Within DFT-r2SCAN, rhombohedral In1 Na1 Se2 [No. 166] is found to have a cell volume (hexagonal axes) of 287.9 Å³, a number of atoms in the cell of 12 and a volume per atom of 23.99 Å³. rhombohedral Fe2 Hf1 O6 Sr1 [No. 155] was studied in DFT-PBE (remark: not the ground state), where its cell volume (hexagonal axes) equals 332.8 Å³ and its number of atoms in the cell equals 30. hexagonal Au1 Be3 Ta2 [No. 194] was studied in DFT-r2SCAN, where its cell volume (12 atoms) equals 153.5 Å³. Ru3NiGa2 [P-3m1] was studied in DFT-r2SCAN, where its cell volume (Z = 1) equals 78.27 Å³. LaFeNi4 [P63/mmc] was studied in DFT-r2SCAN, where its cell volume equals 172.8 Å³ and its number of formula units Z equals 2. Within DFT-PBE, rhombohedral C2 Ga1 V1 [No. 160] is found to have a cell volume (hexagonal axes) of 146.5 Å³ and a number of atoms in the cell of 12. Within r2SCAN+rVV10, trigonal dibismuth tritelluride (Bi2Te3) [No. 164] is found to have a cell volume (Z = 3) of 536.4 Å³. Within SevenNet-0 (machine-learned potential), orthorhombic Al1 Ga4 N5 [No. 44] is found to have a cell volume of 230.1 Å³ and a number of atoms in the cell of 20. Within PET-MAD-S 1.6+D3(BJ) (machine-learned potential), IBr [Cmcm] is found to have a cell volume of 296.5 Å³, a number of atoms in the cell of 8 and a volume per atom of 37.06 Å³. Within DFT-PBE, Ba2SrTi3O9 [Cmmm] is found to have a cell volume (Z = 2) of 384.2 Å³. Within DFT-r2SCAN, orthorhombic Ag4 Al1 Ca1 [No. 65] is found to have a cell volume of 240.6 Å³, a number of formula units Z of 2 and a volume per atom of 20.05 Å³. Within PW91, cubic perovskite lead hafnium oxide is found to have a cell volume of 72.15 Å³, a number of formula units Z of 1 and a volume per atom of 14.43 Å³. Within DFT-r2SCAN, tetragonal Nb1 O4 Sr2 [No. 139] is found to have a cell volume of 204.4 Å³, a number of formula units Z of 2 and a volume per atom of 14.60 Å³. α-magnesium orthogermanate was studied in DFT-r2SCAN, where its cell volume equals 304.6 Å³ and its number of formula units Z equals 4. Within rev-vdW-DF2, hexagonal zirconium(IV) selenide (ZrSe2) [No. 187] is found to have a cell volume of 304.9 Å³, a number of formula units Z of 4 and a volume per atom of 25.41 Å³. orthorhombic Ba1 Pd1 Sr3 [No. 31] was studied in r2SCAN+rVV10, where its cell volume (Z = 2) equals 468.5 Å³. tetragonal Al2 As4 B1 Ga1 [No. 111] was studied in DFT-PBEsol, where its cell volume (8 atoms) equals 162.5 Å³ and its volume per atom equals 20.31 Å³. hexagonal Ca1 Ge1 Zn1 [No. 194] was studied in DFT (LDA), where its cell volume equals 120.8 Å³ and its number of atoms in the cell equals 6. Within r2SCAN+rVV10, kolbeckite (ScPO4·2H2O) is found to have a cell volume (Z = 4) of 489.6 Å³. trigonal Br2 Gd2 Ge1 [No. 164] was studied in r2SCAN+rVV10, where its cell volume (Z = 1) equals 147.6 Å³ and its volume per atom equals 29.51 Å³. orthorhombic Mg1 Na2 Te2 [No. 72] was studied in r2SCAN+rVV10, where its cell volume (20 atoms) equals 611.6 Å³ and its volume per atom equals 30.58 Å³. orthorhombic Br5 Cs2 I1 K4 [No. 65] was studied in PET-OMat-S (machine-learned potential), where its cell volume equals 1078 Å³, its number of formula units Z equals 2 and its volume per atom equals 44.92 Å³. Within DFT-PBEsol, monoclinic Al5 As2 P1 Sb2 [No. 8] is found to have a cell volume of 494.7 Å³ and a number of formula units Z of 2. Within r2SCAN+rVV10, cubic indium monobromide (InBr) [No. 225] is found to have a cell volume (8 atoms) of 281.0 Å³.